According to SevenNet-0+D3(BJ) (machine-learned potential), Ge1 In2 O7 Si1 (space group Cm) has a unit-cell volume of 279.4 Å³ and a number of atoms in the cell of 22. According to PET-OMat-S (machine-learned potential), Hg1 Mg3 Se3 Te1 (space group Imm2) has a unit cell volume of 945.4 Å³ and a number of formula units Z of 4. According to DFT-PBEsol, Cd1 In4 Mg1 Se8 (space group R3m) has a cell volume (hexagonal axes) of 1093 Å³ and a number of atoms in the cell of 42. According to revTPSS, nickel disilicide (space group Fm3̄m) has a unit cell volume of 155.2 Å³ and a number of atoms in the cell of 12. At the DFT-r2SCAN level, Mg1 Tb2 (space group I4/mmm) shows a unit cell volume (Z = 2) of 175.9 Å³ and a volume per atom of 29.31 Å³. At the DFT-r2SCAN level, Al1 B3 Ca1 O7 (space group Pc) shows a volume of the conventional unit cell of 217.2 Å³ and a number of atoms in the cell of 24. According to DFT-r2SCAN, Ge2 N3 P1 (space group P2₁) has a volume of the unit cell (12 atoms) of 146.6 Å³. At the PET-OMat-S (machine-learned potential) level, As1 Au5 Ba2 Sb2 (space group P4̄m2) shows a volume of the unit cell of 269.6 Å³ and a number of formula units Z of 1. At the DFT-PBEsol level, B2 In1 V2 (space group Cmmm) shows a conventional cell volume of 112.7 Å³ and a number of formula units Z of 2. At the r2SCAN+rVV10 level, InSn2Se2Br (space group P3m1) shows a conventional cell volume of 176.4 Å³ and a number of formula units Z of 1. At the BEEF-vdW level, Cu5 Ti1 (space group F4̄3m) shows a volume of the unit cell of 318.2 Å³ and a number of atoms in the cell of 24. At the DFT-r2SCAN level, Al1 Ir1 Y6 (space group Pmc2₁) shows a cell volume V (Z = 2) of 456.8 Å³. According to SevenNet-0+D3(BJ) (machine-learned potential), O4 Si1 Sn1 (space group P2) has a unit cell volume of 266.0 Å³ and a number of atoms in the cell of 18. According to DFT-r2SCAN, Heusler Co₂VAl has a volume of the conventional unit cell (16 atoms) of 187.0 Å³ and a volume per atom of 11.69 Å³. According to GFN1-xTB (tight binding), niobium has a volume of the unit cell (2 atoms) of 38.10 Å³. According to r2SCAN+rVV10, As2 Pt1 Si2 (space group Cc) has a cell volume of 366.6 Å³ and a number of formula units Z of 4.